Computed values

When Ba3Co10O17 in #166 is calculated with r2SCAN+rVV10, the unit cell volume (hexagonal axes, 90 atoms) is 978.3 Å³.

When Cd3HgTe4 in #6 is calculated with Stillinger-Weber (force field), the unit cell volume is 271.3 Å³ and the number of formula units Z is 1.

When La2Zn2GeIn in #38 is calculated with HSE12s, the unit cell volume is 298.0 Å³ and the number of formula units Z is 2.

We ran DFT (r2SCAN) on CsPuSnF6 in #1 and found that its unit cell volume is 181.4 Å³ and its number of formula units Z is 1.

When Cr3B4 in #71 is calculated with DFT (r2SCAN), the unit cell volume is 112.1 Å³, the number of atoms in the cell is 14 and the volume per atom is 8.010 Å³.

When Hf2ZrGeS8 in #65 is calculated with DFT-PBEsol, the unit cell volume is 517.4 Å³ and the number of formula units Z is 2.

When Fe3PdPt3Ni2 in #8 is calculated with EAM (force field), the unit cell volume is 226.3 Å³ and the number of formula units Z is 2.

When TiSSe in #156 is calculated with r2SCAN+rVV10, the unit cell volume is 62.12 Å³, the number of formula units Z is 1 and the volume per atom is 20.71 Å³.

When HfTa in #221 is calculated with DFT-PBE, the unit cell volume (2 atoms) is 40.04 Å³.

We ran r2SCAN+rVV10 on Cs4Cd2TeSe3 in #8 and found that its unit cell volume is 791.2 Å³ and its number of formula units Z is 2.

When In2TeSe4 in C2/m is calculated with r2SCAN+rVV10, the unit cell volume (Z = 2) is 401.5 Å³.

When Zr3N2S2 in #166 is calculated with r2SCAN+D4, the unit cell volume (hexagonal axes) is 335.4 Å³ and the number of atoms in the cell is 21.